Computed values

1. orthorhombic AlGaBP3 (#20): LDA cell volume (Z = 4) 396.8 Å³
2. tetragonal Zn4Sb2S (#123): PBEsol unit cell volume (7 atoms) 154.0 Å³
3. rhombohedral BeGeO3 (#167): HSE06 unit-cell volume (hexagonal axes) 247.2 Å³, number of formula units Z 6
4. triclinic NbBr5 (#2): vdW-DF2 unit cell volume 409.1 Å³, number of atoms in the cell 12